orthorhombic IrPS [Pmn2₁]
functional: DFT-r2SCAN
unit cell volume: 93.90 Å³
number of formula units Z: 2

h-TiAl₂
functional: SevenNet-l3i5 (machine-learned potential)
unit cell volume: 191.4 Å³
number of formula units Z: 4

rhombohedral Rb₃NbSeTe₃ [R3m]
functional: DFT (LDA)
cell volume V (hexagonal axes): 893.8 Å³
number of atoms in the cell: 24

cubic Cu₂O [Fd-3m]
functional: vdW-DF3-opt2
volume of the conventional unit cell (Z = 8): 594.7 Å³